{"compound": "orthorhombic Zr3V2Si3", "space_group": "Cmcm", "method": "DFT (PBE)", "conventional cell volume (32 atoms) [Å³]": 543.7, "volume per atom [Å³]": 16.99}
{"compound": "hexagonal YCdSi", "space_group": "P-62m", "method": "PET-OMat-S (machine-learned potential)", "conventional cell volume (Z = 3) [Å³]": 194.6}
{"compound": "rhombohedral Ga5Al2As3Sb4", "space_group": "R3m", "method": "DFT-LDA", "conventional cell volume (hexagonal axes, 42 atoms) [Å³]": 1070, "volume per atom [Å³]": 25.48}
{"compound": "rhombohedral WPtNi2Al4", "space_group": "R3m", "method": "r2SCAN meta-GGA", "conventional cell volume (hexagonal axes) [Å³]": 319.1, "number of atoms in the cell": 24}
{"compound": "monoclinic Ga5AlNAs5", "space_group": "Pm", "method": "GFN1-xTB (tight binding)", "conventional cell volume (Z = 1) [Å³]": 257.6}
{"compound": "orthorhombic lithium tetraselenophosphate", "space_group": "Pmn2_1", "method": "r2SCAN meta-GGA", "conventional cell volume [Å³]": 371.0, "number of formula units Z": 2, "volume per atom [Å³]": 23.19}
{"compound": "Zn2SSe", "space_group": "P-4m2", "method": "r2SCAN meta-GGA", "conventional cell volume (4 atoms) [Å³]": 84.31}
{"compound": "rhombohedral Pb2Sn3Te5", "space_group": "R-3m", "method": "r2SCAN meta-GGA", "conventional cell volume (hexagonal axes, Z = 3) [Å³]": 1002, "volume per atom [Å³]": 33.40}
{"compound": "tetragonal La8As4Sb3P", "space_group": "I4/mmm", "method": "PET-MAD-S 1.6 (machine-learned potential)", "conventional cell volume (32 atoms) [Å³]": 997.0}
{"compound": "tetragonal MgLaCu2Al", "space_group": "I-4m2", "method": "r2SCAN meta-GGA", "conventional cell volume [Å³]": 197.8, "number of atoms in the cell": 10}
{"compound": "α-quartz-type GaAsO4", "space_group": "P3121", "method": "DFT (PBEsol)", "conventional cell volume (18 atoms) [Å³]": 249.3}
{"compound": "orthorhombic BaZn2Ge2", "space_group": "Fmmm", "method": "DFT (PBEsol)", "remark": "doubtful: it relaxed to a cell whose proportions differ from the given one's by over 8%", "conventional cell volume (20 atoms) [Å³]": 418.5}